Simulation summary

Formula, Symmetry, Method, "Constant-volume heat capacity (Cv, 50 K) [J/(mol K)]", "Constant-volume heat capacity (Cv, 100 K) [J/(mol K)]", "Constant-volume heat capacity (Cv, 200 K) [J/(mol K)]", "Constant-volume heat capacity (Cv, 298 K) [J/(mol K)]", "Constant-volume heat capacity (Cv, 600 K) [J/(mol K)]", "Constant-volume heat capacity (Cv, 1000 K) [J/(mol K)]"
As1 P1 Sr3, P2₁/c, r2SCAN+rVV10, 51.0, 92.5, 115.0, 120.0, 123.5, 124.5
Ni1 O6 Pu1 Sr1, C2/c, r2SCAN+U, 32.4, 78.3, 144.0, 177.3, 210.6, 218.7
I3 O1 W1, P4₂/mnm, r2SCAN+U+rVV10, 54.5, 84.5, 106.5, 114.5, 121.5, 123.5
Bi1 F1 O4 S1, C2/m, r²SCAN, 37.8, 68.6, 102.9, 123.9, 154.0, 165.9
CaSmCuO3Cl, P4/nmm, r²SCAN, 28.7, 77.0, 127.4, 148.4, 167.3, 171.5
Al1 Ga2 Te3, C2/m, r2SCAN+rVV10, 60.0, 102.0, 132.6, 141.0, 147.6, 148.8
sodium monophosphide (NaP), P2₁2₁2₁, r²SCAN, 12.4, 28.4, 41.4, 45.6, 48.8, 49.4
Ca2 O9 V2, C2/c, r²SCAN, 62, 130, 205, 244, 294, 311